First-principles data

With r²SCANh, we obtain for GeHg3Mg8S12 (space group P1) a unit cell volume (Z = 1) of 567.8 Å³.
Calculations on orthorhombic N2SiZn (space group Pna21) with BLYP yield a unit cell volume (16 atoms) of 173.4 Å³.
With PBEsol+U, we obtain for InNi4Sc (space group F-43m) a unit cell volume of 315.0 Å³, a number of formula units Z of 4 and a volume per atom of 13.13 Å³.
Calculations on Ga4SSe3 (space group P3m1) with PET-OMAD-S+D3(BJ) (machine-learned potential) yield a unit cell volume of 177.1 Å³, a number of formula units Z of 1 and a volume per atom of 22.14 Å³.